DFT results

We ran DFT (PBEsol) on intermetallic CrPt₅ (space group No. 123) and found that its unit cell volume is 86.23 Å³ and its number of atoms in the cell is 6.